Al₃Ni₂Pa (P6/mmm) | DFT-r2SCAN | unit cell volume 93.00 Å³ | number of formula units Z 1
ZnCdMg₂O₄ (P3m1) | DFT-PBE | unit cell volume 106.8 Å³ | number of formula units Z 1
ZnSrB₂O₅ (C2) | optB88-vdW | conventional cell volume 212.6 Å³ | number of formula units Z 2 | volume per atom 11.81 Å³
SnCu₂Ni (P4/mmm) | DFT-r2SCAN | unit cell volume 53.90 Å³ | number of formula units Z 1
LiSr₈Cu₃As₇O₃₂S (Pm) | r2SCAN+U | unit-cell volume (52 atoms) 795.6 Å³
FeLi₇O₅F (P1) | r2SCAN+U | conventional cell volume 275.0 Å³ | number of atoms in the cell 28
Be₆Zn₃SeS₈ (Imm2) | r2SCAN+rVV10 | cell volume 581.8 Å³ | number of atoms in the cell 36 | volume per atom 16.16 Å³
Ga₈Cu₃Pd₂ (Cmmm) | DFT-PBEsol | unit-cell volume (26 atoms) 406.2 Å³
SrLu2HfO6 (R-3) | MACE-MPA-0+D3(BJ) (machine-learned potential) | unit-cell volume (hexagonal axes) 445.1 Å³ | number of atoms in the cell 30
La4As3Sb (Cmmm) | PET-OMAD-S (machine-learned potential) | cell volume V 484.5 Å³ | number of formula units Z 2
cubic CrLaO₃ | PET-OMat-S (machine-learned potential) (remark: not the ground state) | cell volume V (Z = 1) 60.41 Å³
half-Heusler PtMgSb (F4̄3m) | DFT-PBEsol | unit-cell volume (12 atoms) 246.7 Å³ | volume per atom 20.56 Å³
Cu₄Pt₃ (C2/m) | PET-OMAD-S (machine-learned potential) | conventional cell volume (14 atoms) 182.3 Å³
Al₃Ag (Cmmm) | DFT-PBEsol | unit cell volume (Z = 2) 130.5 Å³ | volume per atom 16.32 Å³
Hf₂CSi (Pmmn) | MACE-MPA-0 (machine-learned potential) | unit cell volume (8 atoms) 124.7 Å³
Bi₂AsTe (R3̄m) | DFT-r2SCAN | unit cell volume (hexagonal axes) 361.5 Å³ | number of formula units Z 3 | volume per atom 30.12 Å³
3R-MoTe₂ | rev-vdW-DF2 | unit cell volume (hexagonal axes, 9 atoms) 231.6 Å³ | volume per atom 25.74 Å³
ordered Ga₀.₂Al₀.₈P (I4̄m2) | AM05 | cell volume 412.8 Å³ | number of atoms in the cell 20 | volume per atom 20.64 Å³
Sc4SnPTe2 (P2/m) | DFT-r2SCAN | volume of the conventional unit cell 190.8 Å³ | number of atoms in the cell 8
Pt₂BaGe (Pnma) | DFT-r2SCAN | volume of the unit cell (16 atoms) 366.9 Å³
SbTaBr₈ (P2/m) | SevenNet-0+D3(BJ) (machine-learned potential) | cell volume (Z = 1) 314.1 Å³ | volume per atom 31.41 Å³
NaCs₂IF₆ (P1̄) | DFT-r2SCAN | conventional cell volume (10 atoms) 204.1 Å³ | volume per atom 20.41 Å³
Na2Mo2O5(SeO3)2 (C2/c) | DFT-HSE06 | volume of the conventional unit cell 934.3 Å³ | number of formula units Z 4 | volume per atom 13.74 Å³
Li5Fe3S7 (R3) | r2SCAN+rVV10 | volume of the unit cell (hexagonal axes, Z = 3) 854.1 Å³ | volume per atom 18.98 Å³
TlY₇Sc₈O₃₂ (Cm) | DFT-r2SCAN | volume of the conventional unit cell (Z = 2) 1127 Å³
AuNiRbF₆ (I4̄) | r2SCAN+U | volume of the unit cell (Z = 2) 296.6 Å³
CoZr₅Sb₉ (P4/n) | DFT-PBE | unit cell volume 696.6 Å³ | number of atoms in the cell 30
SnIn₃Ni₄Cu₈ (I4mm) | DFT-r2SCAN | unit-cell volume (Z = 2) 428.8 Å³
Sr₅O₁₄P₃ (P6₃/m) | DFT-r2SCAN | volume of the unit cell 601.9 Å³ | number of atoms in the cell 44
NiLuLiGe (F4̄3m) | DFT-PBEsol | cell volume (16 atoms) 231.2 Å³
Bi₂Pb₅S₈ (C2/m) | r2SCAN+rVV10 | volume of the unit cell (60 atoms) 1571 Å³
sulvanite Cu3NbS4 (P-43m) | DFT-PBEsol | volume of the unit cell (8 atoms) 158.6 Å³